Within PET-OMAD-S (machine-learned potential), rhombohedral La2BiAs [R-3m] is found to have a volume of the conventional unit cell (hexagonal axes, Z = 3) of 387.3 Å³ and a volume per atom of 32.28 Å³.
hexagonal TiMn6P4 [P-6m2] was studied in PBE, where its volume of the unit cell equals 131.2 Å³, its number of formula units Z equals 1 and its volume per atom equals 11.93 Å³.
orthorhombic PtCuPS2 [Cmc21] was studied in r2SCAN+SOC, where its volume of the unit cell equals 331.5 Å³ and its number of atoms in the cell equals 20.
Within MS2, zincblende GaP [F-43m] is found to have a unit cell volume (Z = 4) of 165.7 Å³.
Within PBEsol, YHfAu2Ge2 [P-3m1] is found to have a unit cell volume (Z = 1) of 115.6 Å³.
hexagonal EuMgSi [P-62m] was studied in r²SCAN, where its volume of the conventional unit cell equals 212.9 Å³ and its number of formula units Z equals 3.
cubic MnCo2 [Fd-3m] was studied in PBEsol, where its conventional cell volume (24 atoms) equals 279.1 Å³.
Within r2SCAN+U, monoclinic TiTa2O6 [C2/m] is found to have a unit cell volume (Z = 4) of 419.8 Å³.
Within r2SCAN+rVV10, Ba3PdBi2 [Pnma] is found to have a volume of the unit cell (24 atoms) of 895.4 Å³.
Within r²SCAN, orthorhombic Ni5Ru3 [Amm2] is found to have a unit cell volume (Z = 2) of 187.1 Å³.
Within HSEsol, rhombohedral BiScO3 [R3c] is found to have a cell volume V (hexagonal axes) of 402.6 Å³ and a number of atoms in the cell of 30.
Within r²SCAN, tetragonal Sc2Ni2Au [P4/mbm] is found to have a cell volume V (10 atoms) of 159.8 Å³.
monoclinic Zr6C5 [C2/m] was studied in r²SCAN, where its unit-cell volume equals 315.7 Å³ and its number of atoms in the cell equals 22.
Within rev-vdW-DF2, monoclinic MoReS2Se2 [Cm] is found to have a unit cell volume (12 atoms) of 229.3 Å³ and a volume per atom of 19.11 Å³.
Within r2SCAN+D4, hexagonal CsSrCO3F [P-6m2] is found to have a unit cell volume (Z = 1) of 122.2 Å³ and a volume per atom of 17.46 Å³.
Within r²SCAN, TaCoNi2 [Ama2] is found to have a unit cell volume of 190.9 Å³ and a number of formula units Z of 4.